DFT results

## tetragonal AlNi12Sb3 (space group P4/mmm)
r2SCAN results
minimum Ni–Al interatomic distance: 2.50 Å
minimum Ni–Ni interatomic distance: 2.50 Å
minimum Ni–Sb interatomic distance: 2.58 Å